DFT results

| Crystal | Space group | Theory | Unit cell volume [Å³] | Number of atoms in the cell |
|---|---|---|---|---|
| HfPtSe₈Sn₂ | Cm | r2SCAN+D3(BJ) | 602.9 | 24 |